- m-hafnium(IV) oxide, carbon substituting for oxygen complexed with a vacancy on the oxygen sublattice: hybrid DFT (HSE06) complex binding energy (E_F = E_v + E_g/2, positive if bound) 1.58 eV, complex binding energy (n-type limit, E_F = E_c, positive if bound) -0.13 eV, complex binding energy (neutral defects, positive if bound) 3.82 eV